compound & symmetry & case & measured & functional & result \\
\hline
PuHBr2 & No. 194 & - & - & hybrid DFT (HSE06) & theoretical E_gap 3.15 eV \\
calcium osmium oxide Ca2Os2O7 & No. 5 & - & - & DFT (r2SCAN) & avg. Bader charge (Ca) 1.62 e; avg. Bader charge (Os) 2.40 e; avg. Bader charge (O) -1.15 e \\
titanium(IV) oxide-II & No. 60 & - & TiO2 (rutile, P42/mnm): static permittivity = 173 (single crystal, along the principal crystal axis) & r2SCANh & static k value 62.2 \\
calcium nickel silicide CaNi4Si6 & No. 121 & (0 0 1) surface plane, 8.4 Å thin film & - & r2SCAN+rVV10 & surface energy σ 1.33 J/m^2 \\
Ag4Au7Al & P-3m1 & - & - & DFT (r2SCAN) & DOS(EF) 0.27 per eV per atom \\
Sr4Mg3Ag & P4/mmm & - & - & DFT (r2SCAN) & hyperbolic window width 0.00 eV; average interband contribution to Im(ε) in the 800–2500 nm range 16 \\
YAg3S3 & R-3 & electrons & - & r2SCAN+SOC & Seebeck coefficient at 600 K and a carrier concentration of 1e+18 cm⁻³ -522 uV/K; Seebeck coefficient at 600 K and a carrier concentration of 1e+19 cm⁻³ -330 uV/K; Seebeck coefficient at 600 K and a carrier concentration of 1e+20 cm⁻³ -181 uV/K; Seebeck coefficient at 600 K and a carrier concentration of 1e+21 cm⁻³ -105 uV/K \\
Li-Pt-Al compound Li2PtAl & No. 216 & - & - & DFT (r2SCAN) & imaginary part of the interband dielectric function at 3 eV 3.4; imaginary part of the interband dielectric function at 5 eV 5.0 \\
Hf-Ni-Rh compound Hf4Ni3Rh & No. 25 & - & - & DFT (r2SCAN) & shear modulus G 33.0 GPa; tensile modulus 92.8 GPa; Poisson ratio (ν) 0.41; density 12.5 g/cc; modulus of hydrostatic compression 164 GPa; universal elastic anisotropy index 8.7 \\
Ti-Cr-Pd compound Ti2CrPd9 & No. 123 & - & - & DFT (r2SCAN) & Drude plasma frequency 2.77 eV; vF,rms 2.54 ×10⁵ m/s; ρλ 19.3 ×10⁻¹⁶ Ω m²; minimum plasma frequency 1.95 eV; largest principal value of ωp 3.11 eV; resistivity–mean free path product along the best axis 15.4 ×10⁻¹⁶ Ω m² \\
strontium ruthenium iridium oxide Sr2RuIrO6 & No. 148 & - & - & DFT (r2SCAN) & electric field gradient Vzz at O 12.0 ×10²¹ V/m²; η of the EFG at O 0.02; abs(CQ) for O 7.43 MHz; highest zero-field quadrupole resonance frequency of the O nuclei 2.23 MHz \\
Li4PbCoO6 & C2 & - & - & r2SCAN+U & θCW -4.8 K \\